| compound | symmetry | method | remark | total magnetic moment [μB/formula unit] |
|---|---|---|---|---|
| HfV26C27 | Fm-3m | GGA-PBEsol | - | 0.00 |
| Zn2NF | P41212 | r2SCAN+rVV10 | - | 0.00 |
| CsRbNa4O3 | I4mm | r²SCAN | - | 0.00 |
| Ta2As4O11 | P-1 | r²SCAN | - | 0.00 |
| Fe2SBr2 | C2 | r2SCAN+rVV10 | - | 0.00 |
| RbSnCl3 (rubidium trichlorostannate) | R3c | r2SCAN+rVV10 | - | 0.00 |
| Co3Al4 | I4/mmm | rVV10 | another spin order may be lower | 2.63 |
| In7OsV8O32 | C2/m | r²SCAN | the magnetic order is undecided | 1.00 |
| Yb2Ni12P7 | P-6 | PBE+D3 | - | 0.00 |
| β-LiVAsO5 | - | PBE+U | other calculations of this phase find no net moment | 1.00 |
| MnTe (manganese(II) telluride) | Cmc21 | GGA-PBEsol | - | 0.00 |
| KRh2VO6 | Cmc21 | r2SCAN+U | - | 0.00 |
| LaTiAl2O6 | P4/mmm | AM05 | another spin order may be lower | 1.0 |
| B20 manganese monogermanide | - | GGA-PBE | other calculations of this phase find no net moment | 1.90 |
| Ti3RhCo8 | P2/m | GGA-PBEsol | doubtful: two programs disagree under PBEsol; another spin order may be lower | 1.73 |
| K3GaF6 (tripotassium hexafluorogallate) | Fm-3m | r²SCAN | - | 0.00 |